First-principles data

1. Sn2Ta in P6222: r2SCAN conventional cell volume 184.9 Å³, number of formula units Z 3, volume per atom 20.55 Å³
2. I6SnZr in R-3: r2SCAN+D3(BJ) conventional cell volume (hexagonal axes) 955.0 Å³, number of atoms in the cell 24, volume per atom 39.79 Å³
3. Pb4Se5Sr2Te in C2: HSE06 conventional cell volume 740.9 Å³, number of formula units Z 2
4. As2Au2S3Se2Te in Cm: PBE conventional cell volume 555.4 Å³, number of formula units Z 2, volume per atom 27.77 Å³
5. InAlPAs in P3m1: PBEsol conventional cell volume 96.29 Å³, number of formula units Z 1, volume per atom 24.07 Å³
6. FeO4Ta in Cmcm: r2SCAN conventional cell volume 311.8 Å³, number of formula units Z 4, volume per atom 12.99 Å³
7. WO3 in Pm-3m: r2SCAN conventional cell volume 54.72 Å³, number of formula units Z 1
8. AlO4W in Cmmm: rSCAN conventional cell volume (Z = 2) 118.4 Å³
9. CaMgO2 in R-3m: r2SCAN conventional cell volume (hexagonal axes) 137.8 Å³, number of formula units Z 3
10. CN3Nb2V2 in Amm2: MACE-MPA-0 (machine-learned potential) conventional cell volume 161.1 Å³, number of formula units Z 2
11. tetragonal BaC2 in I4/mmm: r2SCAN conventional cell volume 138.8 Å³, number of formula units Z 2, volume per atom 23.13 Å³
12. Ru4GeSi3 in R3: PBE conventional cell volume (hexagonal axes) 326.9 Å³, number of formula units Z 3
13. hexagonal B2Mg: HSE06 conventional cell volume 28.54 Å³, number of formula units Z 1, volume per atom 9.514 Å³
14. CO3Pb in R32: HSE06 conventional cell volume (hexagonal axes) 226.3 Å³, number of formula units Z 3, volume per atom 15.09 Å³
15. AgCuS in P63/mmc: SCAN conventional cell volume 97.72 Å³, number of formula units Z 2
16. AlCuTb2 in P4/mmm: r2SCAN conventional cell volume 88.56 Å³, number of atoms in the cell 4
17. S2Se2SnSr3 in P4mm: r2SCAN+rVV10 conventional cell volume (Z = 1) 227.1 Å³, volume per atom 28.39 Å³
18. MgZnW2O8 in P2: PBE conventional cell volume (12 atoms) 136.4 Å³, volume per atom 11.37 Å³
19. O4PbSn3 in I4mm: PBE+D3(BJ) conventional cell volume (16 atoms) 291.4 Å³, volume per atom 18.21 Å³
20. CaNa2NpO4 in P2/m: r2SCAN conventional cell volume (Z = 1) 113.1 Å³
21. AlMn in Pm-3m: r2SCAN conventional cell volume 27.71 Å³, number of atoms in the cell 2
22. CsIO3 in R3m: HSE06 conventional cell volume (hexagonal axes, Z = 3) 316.5 Å³
23. PtSe5Y2 in P21/m: r2SCAN+rVV10 conventional cell volume (16 atoms) 364.0 Å³
24. AuBiSe2 in P3m1: PET-OMat-S (machine-learned potential) conventional cell volume 127.6 Å³, number of atoms in the cell 4
25. AgNi2Sn in F-43m: PBE conventional cell volume (Z = 4) 242.0 Å³, volume per atom 15.12 Å³
26. AsGa2In2P3 in Pm: MACE-MPA-0 (machine-learned potential) conventional cell volume 195.2 Å³, number of formula units Z 1
27. Cl5KPb2 in P21/c: r2SCAN (remark: it relaxed far from the starting structure) conventional cell volume (32 atoms) 889.3 Å³
28. Cs4F12PtRu in P-3m1: SevenNet-l3i5 (machine-learned potential) conventional cell volume 361.0 Å³, number of atoms in the cell 18
29. As4Ca2Fe3Ni in Ibam: r2SCAN conventional cell volume 724.4 Å³, number of atoms in the cell 40
30. SrMnCl4 in I41/a: r2SCAN+U conventional cell volume 634.8 Å³, number of atoms in the cell 24
31. Nb2O3 in R-3: PET-OMat-S (machine-learned potential) conventional cell volume (hexagonal axes) 847.5 Å³, number of atoms in the cell 60, volume per atom 14.12 Å³
32. Bi2FeO6Sc in R3: PBE conventional cell volume (hexagonal axes, 30 atoms) 409.7 Å³